C<sub>11</sub>H<sub>12</sub>O<sub>2</sub>S<sub>2</sub> in #4 | r2SCAN+rVV10 | C44 1.3 GPa | C55 8.1 GPa | C66 7.7 GPa | C15 3.1 GPa | C25 0.4 GPa | C35 3.7 GPa
CsCeP4O12 in P21 | r2SCAN+U | energy above the convex hull 0.0 meV/atom | density ρ 3.33 g/cc
MgAgAs-type HoAuSn | r²SCAN | shear elastic modulus 48.1 GPa | Young's modulus of elasticity 123 GPa | ν 0.28 | density ρ 10.8 g/cc | incompressibility K 92.6 GPa | A^U 0.08
monazite-type yttrium phosphate | r²SCAN | effective mass of conduction electrons along a direction inclined 9° to the reciprocal lattice vector a* 0.84 m_e | m<sub>e</sub>* at 9° from c 3.3 m_e | electron effective mass along b 5.0 m_e